Simulation summary

When ZrAu<sub>2</sub> in Cmmm, orthorhombic is calculated with PBEsol, the energy of formation is -0.59 eV per atom.
When YCo<sub>4</sub>As<sub>2</sub> in P4<sub>2</sub>/mnm, tetragonal is calculated with r2SCAN, the states at the Fermi level per eV per atom of its element (Y 4d) is 0.22, the states at the Fermi level per eV per atom of its element (Co 3d) is 0.88, the states at the Fermi level per eV per atom of its element (As 4s) is 0.013 and the states at the Fermi level per eV per atom of its element (As 4p) is 0.22.
When NiPt<sub>2</sub>Se<sub>6</sub> in C2/m, monoclinic (T = 600 K) is calculated with r2SCAN+rVV10, the median speed (heat carriers along the best direction) is 2.1 km/s and the median lifetime (heat carriers along the best direction) is 18 ps.
We ran r2SCAN on La<sub>2</sub>Dy<sub>3</sub>Ge<sub>4</sub> in P2<sub>1</sub>/c, monoclinic and found that its resistivity at 300 K is 264.4 μΩ cm.
When inverse spinel NiFe2O4 in Imma (gap: G0W0, wavelength: 248, period: 100, width: 30, height: 150) is calculated with Meep, on r2SCAN with the gap of VASP's G₀W₀@r2SCAN, the wire-grid extinction ratio at 248 nm is 20.1 dB and the wire-grid transmittance at 248 nm is 45 %.
We ran PBEsol+DMFT on V4CuTe8 in F-43m and found that its largest lasting moment of a d shell in the paramagnet is 1.559 μB, its largest instantaneous moment of a d shell is 2.355 μB and its mass enhancement of the quasiparticles is 3.017.
When a vertical SnS/WSTe heterostructure of monolayers is calculated with r2SCAN+rVV10, the binding energy is 19.15 meV/Å², the spacing is 3.621 Å and the interface dipole is 0.111 eV.
We ran r2SCAN+rVV10 on P63/mmc YCuO2(10-10) on Cm ScAl3N4(010) [wurtzite (11-20)] and found that its work of separation is 1.69 J/m², its shortest distance across is 1.76 Å and its interface dipole is 0.07 eV.
We ran r2SCAN on YRhGe2 in Cmcm and found that its energy of formation is -0.84 eV per atom.
When TiZr5C3 in R3 is calculated with PBEsol, the elastic constant C33 is 212.3 GPa, the elastic constant C44 is 19.88 GPa and the Poisson's ratio (Hill average) is 0.306.
We ran HSE06 on a nearest-neighbor C<sub>O</sub>–Si<sub>Zr</sub> pair in monoclinic ZrO<sub>2</sub> (remark: the host may rearrange around C_O–Si_Zr(+6); C_O–Si_Zr(+6) may not be converged) and found that its net spin moment (charge +6) is 0 μB.
When CaAg2SnBr6 in R-3 is calculated with r2SCAN+rVV10, the distance to the next valence band is 0.32 eV.